Calculated properties

Q: What does r2SCAN+rVV10 give for C$_{10}$H$_{18}$O$_4$S$_2$ in P2$_1$/c?
A: The energy above the hull (EAH) is 224 meV/atom, the atomisation energy per atom is 4.27 eV/atom and the volumetric mass density is 1.42 g/cm³.

Q: What does r2SCAN+rVV10 give for UNaBr$_4$ in C2/m?
A: The average electron effective mass is 1.20 m_0.

Q: What does DFT (r2SCAN) give for NdAsS in Pnma?
A: The mean Nd Bader volume is 18.4 Å^3, the mean As Bader volume is 23.9 Å^3 and the mean S Bader volume is 25.9 Å^3.

Q: What does r2SCAN+rVV10 with HSE06 band edges give for a film of Pt (111) on corundum-type Al$_2$O$_3$ (01$\bar{1}$2)?
A: The n-SBH is 4.66 eV.

Q: What does r2SCAN+rVV10 give for a-SiLaZrON (30.3 at.% Si, 5.7 at.% La, 1.9 at.% Zr, 40.4 at.% O and 21.7 at.% N) (remark: a learned potential made the glass)?
A: The ion-clamped dielectric constant is 3.30 and the static dielectric constant κ is 10.0.

Q: What does DFT (r2SCAN) give for wurtzite-stannite CdCu$_2$SiSe$_4$?
A: The longitudinal piezoelectric e constant maximised over direction is 0.21 C/m2, the longitudinal piezoelectric d constant maximised over direction is 2.7 pC/N, the largest piezoelectric shear constant d is 4.1 pC/N, the magnitude of d$_h$ is 0.5 pC/N, the max. longitudinal piezo voltage constant g is 28.1 mV m/N and the highest thickness coupling coefficient k_t² is 0.3 %.

Task: estimate the r2SCAN+rVV10 result for weissbergite (TlSbS2) in P-1.
Answer: NN Sb–S separation 2.42 Å and NN Tl–S separation 3.03 Å

Task: estimate the DFT (r2SCAN) result for Bi$_8$La$_{10}$O$_{27}$ in P1.
Answer: G 29.0 GPa, modulus of elasticity in tension 75.2 GPa, Poisson's ratio 0.30, volumetric mass density 7.10 g/cm³, B 59.4 GPa and universal anisotropic index 0.64

Task: estimate the DFT (r2SCAN) result for MnLaN$_2$ in Pmmn.
Answer: cell volume per atom 13.5 Å³ per atom

Q: What does DFT (r2SCAN) give for Al$_4$RhLaGe$_2$ in P4/mmm?
A: The ε$_2$^inter(0.5 eV) is 40, the ε$_2$^inter(0.75 eV) is 25, the ε$_2$^inter(1 eV) is 24, the ε$_2$^inter(1.25 eV) is 27, the ε$_2$^inter(1.5 eV) is 29 and the ε$_2$^inter(2 eV) is 24.

Task: estimate the PET-MAD-S 1.6+D3(BJ) (machine-learned potential) result for skippenite (Bi$_2$Se$_2$Te) in R$\bar{3}$m (at 1.5 GPa).
Answer: average lattice thermal conductivity at 300 K 2.536 W/(m·K), lattice contribution to the thermal conductivity normal to the c axis at 300 K 2.982 W/(m·K), κ$_L$ along the c axis at 300 K 1.643 W/(m·K) and lattice thermal conductivity (κ$_{xx}$ + κ$_{yy}$ + κ$_{zz}$)/3 at 300 K with one isotope per element 2.560 W/(m·K)
Measurements on Bi2Se2Te (R-3m) find a thermal conductivity of 1.45 W/(m K) (n-type, conductivity 8.3e4 S/m) and a thermal conductivity of 1.45 W/(m K) (total, n-type).

Q: What does DFT (r2SCAN) give for the 193Ir Mössbauer spectrum of Y3Rh2Ir in P-3m1?
A: The Ir isomer shift δ (vs. Ir metal) is 1.77 mm/s.

Task: estimate the r2SCAN+rVV10 result for Na$_5$LiC$_6$O$_{12}$ in P$\bar{1}$.
Answer: volumetric mass density 2.44 g/cm³, signed distance to the hull of all other phases (positive above) 35 meV/atom and atomisation energy per atom 5.34 eV/atom

Q: What does r2SCAN+rVV10 give for C10H12N2O2S in P-1?
A: The valence-band separation E$_{v1}$ − E$_{v2}$ is 0.10 eV.

Q: What does HSE06@PBE give for an atomically thin sheet of Sb$_2$SeS$_2$ (biaxial in-plane strain ε = -1.5%)?
A: The ionization potential is 5.53 eV.

Q: What does DFT (r2SCAN) give for the (010) surface of In$_{14}$HgGe$_6$S$_{28}$ in P1?
A: The surface energy per unit area is 0.31 J/m².

Task: estimate the DFT (r2SCAN) result for Bi$_4$PtRh$_3$ in P2/m.
Answer: C44 29.8 GPa, C55 48.4 GPa, C66 49.3 GPa, C15 -0.1 GPa, C25 -1.6 GPa and C35 1.8 GPa

Q: What does hybrid DFT (HSE06) give for Ag$_2$HBr$_4$ in P$\bar{1}$?
A: The calculated E$_{gap}$ is 0.00 eV.

Q: What does DFT (LDA) give for Y$_3$Sb$_2$Te in P$\bar{3}$m1 (remark: without LO-TO splitting)?
A: The highest Γ-point phonon frequency is 187 1/cm.

Q: What does r2SCAN+rVV10 with HSE06 band edges give for a CuAlSe$_2$ (110) [I$\bar{4}$2d]/AlAs (110) [F$\bar{4}$3m] heterostructure?
A: The valence band step from AlAs to CuAlSe$_2$ is -0.219 eV and the conduction band step from AlAs to CuAlSe$_2$ is 0.110 eV.

Q: What does DFT (r2SCAN) give for CsCl-type RuV?
A: The bulk modulus is 250 GPa.

Q: What does r2SCAN with spin–orbit coupling give for conduction electrons in Ba$_2$TeO$_5$ in C2/c?
A: The maximum power factor divided by relaxation time at 300 K is 3.1 ×10¹⁰ W/(m K² s), the maximum power factor divided by relaxation time at 600 K is 8.0 ×10¹⁰ W/(m K² s) and the maximum power factor divided by relaxation time at 900 K is 14 ×10¹⁰ W/(m K² s).

Task: estimate the DFT (r2SCAN) result for the (122) surface of Co$_6$MgAsP$_3$ in Amm2 (outermost layer CoP, subsurface 3 Co and, on the other side, outermost layer P, subsurface AsP).
Answer: mean E$_{surf}$ 1.51 J/m² and average tensile surface stress (τ$_{11}$ + τ$_{22}$)/2 2.0 N/m

Task: estimate the r2SCAN+rVV10 result for Ba$_8$P$_5$Se in I$\bar{4}$.
Answer: formation enthalpy -1.42 eV/atom